First-principles data

[r²SCAN] AgSrGe3 in No. 107: energy above hull = 85 meV/atom, cohesive energy = 3.54 eV/atom, states at Fermi level = 0.27 per eV per atom, unenhanced Sommerfeld coefficient = 3.15 mJ/(mol K²), density = 6.25 g/cm³